| formula | space group | method | remark | structural energy difference relative to the P3̄1m form [meV per atom] |
|---|---|---|---|---|
| Cr2N | I41/amd | WC | doubtful: it includes the strain energy of another functional's geometry | 80.74 |